We ran r2SCAN+rVV10 on a random mixed crystal of Hg0.486Zn0.514Te in F-43m, cubic and found that its volume is 31.1 Å³ per atom.

When monoclinic Sn5CaTe6 in C2/m, monoclinic is calculated with HSE06+SOC, the undoped conductivity over relaxation time (best conducting, 300 K) is 4.4e-05 ×10¹⁸ per Ω m s, the undoped conductivity over relaxation time (best conducting, 600 K) is 0.025 ×10¹⁸ per Ω m s, the undoped conductivity over relaxation time (best conducting, 900 K) is 0.34 ×10¹⁸ per Ω m s, the undoped conductivity over relaxation time (second, 300 K) is 3.2e-05 ×10¹⁸ per Ω m s, the undoped conductivity over relaxation time (second, 600 K) is 0.017 ×10¹⁸ per Ω m s and the undoped conductivity over relaxation time (second, 900 K) is 0.24 ×10¹⁸ per Ω m s.